DFT results

We ran PBEsol on AgAlS2 (space group Pna2_1) (uniaxial [001] strain of +3%, laterally clamped) and found that its average electron effective mass is 0.20 mₑ.

We ran r²SCAN+rVV10 on K3Np3SnS8 (space group R-3m) and found that its net magnetization is 0.75 μB per atom.

We ran r²SCAN on YbAgO2 (space group R-3m) (at 300 kelvin) and found that its median phonon MFP for thermal transport is 68 nm, its median group speed of heat-conducting phonon modes is 2.5 km/s and its median phonon lifetime (heat-carrying modes) is 22 ps.

We ran r²SCAN with HSE06 band edges on a Ta interstitial in weberite-type Y3TaO7 (space group C222_1) (at the allowed chemical potentials that minimize its formation energy) and found that its energy of formation for net charge +5 with the electron chemical potential at the VBM is -13.54 eV, its energy of formation for net charge +4 with the electron chemical potential at the VBM is -10.09 eV, its energy of formation for net charge +2 with the electron chemical potential at the VBM is -2.93 eV, its energy of formation for net charge 0 with the electron chemical potential at the VBM is 4.33 eV and its energy of formation for net charge -1 with the electron chemical potential at the VBM is 8.28 eV.

When Au3Al (space group C2/m) is calculated with r²SCAN, the unscreened Drude plasma frequency ħω_p is 7.25 eV, the minimum Drude plasma frequency over polarization directions is 6.37 eV, the localized surface plasmon resonance quality factor −ε_1/ε_2 at 633 nm is 0.83, the solar absorptivity of the opaque material is 27 %, the T_lum (film thickness 10 nm) is 29 % and the hyperbolic bandwidth is 0.00 eV.

We ran r²SCAN+rVV10 with HSE06 band edges on Li on the Mg site in Mg3Se2S (space group Cc) (crystallographic site 4a located at 0.02, 0.42, 0.01) (remark: further charges may be stable) and found that its ZPL energy for electron capture by the 0 charge state is 2.52 eV, its lattice relaxation energy for electron capture by the 0 charge state is 0.68 eV, its mean phonon energy ħω for electron capture at q = 0 is 30 meV, its lower bound on the electron–phonon coupling strength (Huang–Rhys S) for electron capture at defect charge 0 is 22.6, its classical barrier height E_b for radiationless electron capture at defect charge 0 is 1.25 eV and its free-to-bound emission peak (radiative electron capture, initial q = 0) is 1.84 eV.

We ran r²SCAN on BiSbSe3 (space group P2_1/m) (remark: doubtful) and found that its average electron effective mass is 0.17 mₑ.

When V6Ni5Cu4 (space group P4_2/mnm) is calculated with r²SCAN, the net magnetization is 0.00 μB per atom.

We ran r²SCAN on LaCoIn5 (space group P4/mmm) and found that its rms displacement of La along c at 298 K is 0.083 Å, its root-mean-square displacement of lanthanum perpendicular to the c axis at 298 K is 0.074 Å, its rms displacement of Co along c at 298 K is 0.095 Å, its root-mean-square displacement of cobalt perpendicular to the c axis at 298 K is 0.085 Å, its rms displacement of In along c at 298 K is 0.101 Å and its root-mean-square displacement of indium perpendicular to the c axis at 298 K is 0.104 Å.

When Ca2AgGa6Sn (space group P-4m2) is calculated with r²SCAN, the interband ε_2 at 0.5 eV is 29, the interband ε_2 at 0.75 eV is 29, the interband ε_2 at 1 eV is 29, the interband ε_2 at 1.25 eV is 31, the interband ε_2 at 1.5 eV is 29 and the interband ε_2 at 2 eV is 25.

We ran r²SCAN shifted to the HSE06 gap on 10H-ZnS (space group P6_3mc) and found that its n_∞ is 2.28, its high-frequency relative permittivity is 5.21, its index of refraction at 589 nm is 2.37, its optical anisotropy Δn in the long-wavelength limit is 0.003, its Δn at 589 nm is 0.004 and its ν_d is 20. In experiments on ZnS (cubic, F-43m), the refractive index is 2.35 (at 633 nm, bulk). In experiments on ZnS (wurtzite, P63mc), the size of the birefringence is 0.02. In experiments on ZnS (zinc blende, F-43m), the electronic permittivity is 5.1.

We ran r²SCAN on La2ScPt3Ge4 (space group P-4m2) and found that its mean Bader basin volume V_Bader of La is 21.7 Å^3, its mean Bader basin volume V_Bader of Sc is 11.5 Å^3, its mean Bader basin volume V_Bader of Pt is 24.6 Å^3 and its mean Bader basin volume V_Bader of Ge is 18.5 Å^3.

We ran PBEsol on Hf10PbSi (space group C2/m) (same cell size and shape as Ti10PbSi) (remark: doubtful: it relaxed to a cell whose proportions differ from the given one's by over 8%) and found that its lowest optical-branch frequency at the BZ center (negative for an imaginary mode) is 40.60 cm-1.

We ran r²SCAN on Hg2GeSiAs4 (space group I-4) (-1% uniaxial strain along [001]) and found that its average transverse strain is 0.358 %.

We ran r²SCAN on LaCuMnSe3 (space group P2_1/m) and found that its rms vibrational amplitude of lanthanum along a single axis at T = 0 K is 0.037 Å, its rms vibrational amplitude of copper along a single axis at T = 0 K is 0.052 Å, its rms vibrational amplitude of manganese along a single axis at T = 0 K is 0.054 Å and its rms vibrational amplitude of selenium along a single axis at T = 0 K is 0.043 Å.

When VAl (space group P2_1/m) (same cell size and shape as NbAl) is calculated with SCAN+rVV10, the DOS near E_F (about ±0.2 eV) is 0.662 states/eV per atom and the average Fermi velocity is 2.741 10⁵ m/s.

When WVS4 (space group Cmm2) (on the lattice of WMoS4) is calculated with optB88-vdW, the DOS near E_F (about ±0.2 eV) is 0.529 states/eV per atom.

When MgCu4ZnAl2 (space group P4/mmm) is calculated with r²SCAN, the volume per atom is 13.2 Å³/atom.

We ran r²SCAN with HSE06 band edges on S on the O site in polar orthorhombic ZrO2 (crystallographic site 4a located at 0.13, 0.43, 0.36) and found that its ZPL energy for electron capture by the +2 charge state is 3.30 eV, its lattice relaxation energy for electron capture by the +2 charge state is 2.60 eV, its mean phonon energy ħω for electron capture at q = +2 is 40 meV, its lower bound on the electron–phonon coupling strength (Huang–Rhys S) for electron capture at defect charge +2 is 64.5 and its classical barrier height E_b for radiationless electron capture at defect charge +2 is 0.05 eV.

When K2Mn2O3 (space group P2_1/c) is calculated with r²SCAN+U, the bulk modulus K is 68 GPa.

We ran r²SCAN on MoO3 (space group P63) and found that its highest polar longitudinal optical phonon frequency is 939 cm-1.

When SnGe3Te4 (space group Pmn2_1) is calculated with r²SCAN+SOC (remark: The undoped crystal's own electrons and holes change the coefficient by 10 μV/K or more up to 10¹⁸ per cm³ at 600 K and up to 10¹⁹ at 900 K, and the second set's often at heavier doping and lower temperature too. Those values hang on the gap, and on giving electrons and holes the same relaxation time. r2SCAN usually makes a gap too narrow. HSE06 gives these bands a gap of 0.64 eV), the σ_aa/τ at zero doping and T = 300 K is 0.00029 ×10¹⁸ per Ω m s, the σ_aa/τ at zero doping and T = 600 K is 0.14 ×10¹⁸ per Ω m s, the σ_aa/τ at zero doping and T = 900 K is 1.6 ×10¹⁸ per Ω m s, the undoped electrical conductivity over relaxation time along the b axis at room temperature is 0.00026 ×10¹⁸ per Ω m s, the undoped electrical conductivity over relaxation time along the b axis at 600 K is 0.11 ×10¹⁸ per Ω m s and the undoped electrical conductivity over relaxation time along the b axis at 900 K is 1.1 ×10¹⁸ per Ω m s.

We ran r²SCAN shifted to the HSE06 gap on VTe4O12 (space group P1) and found that its n_∞ is 2.13, its high-frequency relative permittivity is 4.54, its index of refraction at 589 nm is 2.22, its optical anisotropy Δn in the long-wavelength limit is 0.219, its Δn at 589 nm is 0.268 and its direct absorption onset at α = 1 μm⁻¹ is 2.63 eV.

We ran r²SCAN on Ba3CaBi2O9 (space group P-3m1) and found that its stiffness matrix element C11 is 198 GPa, its stiffness matrix element C12 is 63.1 GPa, its stiffness matrix element C13 is 69.7 GPa, its stiffness matrix element C33 is 194 GPa, its stiffness matrix element C44 is 72.1 GPa and its stiffness matrix element C14 is -10.6 GPa.

When Ba2PdPt2 (space group C2/c) is calculated with r²SCAN, the 400–700 nm absorption cross section per volume of a sphere in water in the small-particle limit is 15 μm²/μm³ and the 700–1350 nm absorption cross section per volume of a sphere in water in the small-particle limit is 5.8 μm²/μm³.

We ran r²SCAN on Se as a dilute alloying solute in anti-CdI2-type Ti2O (remark: it replaces Ti; with a chemical potential of -0.33 eV for the replaced atom) and found that its enthalpy of solution from the pure element is 0.29 eV.

When Ce2TeF4 (space group R-3m) is calculated with r²SCAN+U, the volume per atom is 17.7 Å³/atom.

We ran r²SCAN+rVV10, for the best-conducting or the mean polarisation on Ni3GeS (space group Pmc21) (remark: above a zero of ε1 at 1.36 eV that is too damped to count) and found that its lowest plasmon energy for the electric field along the most conductive direction or averaged over directions is 20.08 eV.

We ran r²SCAN+DMFT at 600 K with a fixed double counting on Pr2Fe2Si2C (space group C2/m) (remark: 4f levels left out; 4f moments left out) and found that its smaller of the magnetic-ion shares of the valence and conduction band edge states in DMFT, taken as 0 when no gap exists or a wide band sets it is 0.00 % and its mean persistent Fe moment (DMFT) is 0.15 μ_B.

When CoTe2 (space group P6_3mc) is calculated with r²SCAN+rVV10, the Bader partial charge averaged over Co sites is 0.09 e and the Bader partial charge averaged over Te sites is -0.04 e.

We ran r²SCAN on amorphous Hf46Al29Ta25 oxide (remark: a learned potential made the glass) and found that its static relative permittivity is 15.722.

We ran r²SCAN on Fe2Pd4Au3 (space group C2/m) and found that its formation enthalpy is -0.08 eV/atom.